{"compound": "Nb1 W4 (110) surface", "space_group": "C2/m, No. 12", "system": "4.2 Å thick", "method": "PBEsol+DMFT", "electronic heat capacity coefficient γ [mJ/(mol K²)]": 13.335}
{"compound": "Ni1 O6 Rb1 S2", "space_group": "R-3, No. 148", "method": "r2SCAN+U", "energy above hull [meV/atom]": 236, "states at Fermi level [per eV per atom]": 0.03, "unenhanced Sommerfeld coefficient [mJ/(mol K²)]": 0.6, "density [g/cm³]": 3.37}